First-principles data

C₄Cs₄CuRh (space group P-3m1) by PET-MAD-S 1.6 (machine-learned potential) → cell volume V (Z = 1) 283.6 Å³
CoIn₂Zr₆ (space group P-62m) by SevenNet-l3i5 (machine-learned potential) → cell volume V (9 atoms) 194.9 Å³, volume per atom 21.65 Å³
Cu₂SmSn₂ (space group P4/nmm) by PET-OMat-S (machine-learned potential) → cell volume V (10 atoms) 209.6 Å³, volume per atom 20.96 Å³
C₃Si (space group R3m) by PBE → cell volume V (hexagonal axes) 98.25 Å³, number of atoms in the cell 12
CuInNi₂ (space group P4/mmm) by LDA → cell volume V (4 atoms) 49.49 Å³, volume per atom 12.37 Å³
Cd₂O₄Sn (space group C2/m) by r2SCAN+D3(BJ)-ATM → cell volume V (Z = 2) 184.5 Å³
Mg₂O₃Zn (space group C2/m) by MACE-MPA-0 (machine-learned potential) → cell volume V 235.1 Å³, number of atoms in the cell 24
ScYO4 (space group Cm) by r2SCAN → cell volume V (Z = 2) 140.7 Å³
AlSb by PET-OMAD-S (machine-learned potential) → cell volume V (8 atoms) 233.2 Å³, volume per atom 29.15 Å³
Ni2Al3 (space group P63/mmc) by PET-OMAD-S (machine-learned potential) → cell volume V 145.6 Å³, number of formula units Z 2
Hf2Sn2PtS10 (space group P3m1) by rev-vdW-DF2 → cell volume V 326.9 Å³, number of formula units Z 1
SSe₂Zn₃ (space group P3m1) by PET-MAD-S 1.6+D3(BJ) (machine-learned potential) → cell volume V 127.8 Å³, number of formula units Z 1
AlPSe₄ (space group P-42c) by r2SCAN+rVV10 → cell volume V (12 atoms) 330.5 Å³
Al₂GeO₅ (space group Cmcm) by r2SCAN → cell volume V 315.2 Å³, number of formula units Z 4, volume per atom 9.851 Å³
CaTiAsCl (space group Pmm2) by PBEsol → cell volume V 90.64 Å³, number of formula units Z 1
TbPd6Au (space group Fm-3m) by r2SCAN → cell volume V (Z = 4) 521.6 Å³, volume per atom 16.30 Å³
In4P2AsSb (space group P3m1) by mBEEF → cell volume V 229.5 Å³, number of formula units Z 1
CrN₂Se₂ (space group C2/m) by r2SCAN+rVV10 → cell volume V (Z = 2) 201.8 Å³
rock-salt SSr (space group Fm-3m) by PBEsol → cell volume V 213.5 Å³, number of atoms in the cell 8
Al₃Cu₂Ta (space group P4/mmm) by r2SCAN → cell volume V (6 atoms) 84.47 Å³
KBiHf2O6 (space group P4/mmm) by MACE-MPA-0 (machine-learned potential) → cell volume V 140.7 Å³, number of formula units Z 1, volume per atom 14.07 Å³
AlGaN₂ (space group R3m) by SevenNet-0+D3(BJ) (machine-learned potential) → cell volume V (hexagonal axes) 131.6 Å³, number of formula units Z 3, volume per atom 10.96 Å³
CuGa₂RhS₅ (space group Cm) by r2SCAN+rVV10 → cell volume V 1700 Å³, number of formula units Z 10
NaO₂Tl (space group R-3m) by PBE → cell volume V (hexagonal axes) 169.0 Å³, number of atoms in the cell 12, volume per atom 14.09 Å³
LaZn₅ (space group P6/mmm) by rSCAN → cell volume V (6 atoms) 106.5 Å³
CaIn₂O₄ (space group P2₁/m) by LDA → cell volume V (Z = 2) 193.1 Å³
Ca2CoRh4B4 (space group Fmmm) by r2SCAN → cell volume V 569.4 Å³, number of formula units Z 4
MoSi2-type Ti₂Zn by SevenNet-l3i5 (machine-learned potential) → cell volume V 97.63 Å³, number of formula units Z 2
CaGe₂Pd₂ (space group I4/mmm) by r2SCAN → cell volume V (10 atoms) 187.9 Å³
GaPdRhZn (space group P4mm) by LDA → cell volume V 52.89 Å³, number of formula units Z 1, volume per atom 13.22 Å³
Bi₂Br₉Rb₃ (space group P-3m1) by PBE → cell volume V (14 atoms) 569.2 Å³
GaSb (space group R-3m) by PBEsol → cell volume V (hexagonal axes, 12 atoms) 345.8 Å³